With r²SCAN+D4, we obtain for WS (R-3m) a net magnetic moment per f.u. of 0.00 Bohr magnetons.
With DFT-r2SCAN, we obtain for beta-hafnium molybdate (C2/c) a net magnetic moment per f.u. of 0.00 Bohr magnetons.
Calculations on Y7Co6Al5 (C2/m) with DFT-r2SCAN yield a net magnetic moment per f.u. of 0.00 Bohr magnetons.
Calculations on Lu4Nb2O11 (P-1) with DFT-PBE yield a net magnetic moment per f.u. of 0.00 Bohr magnetons.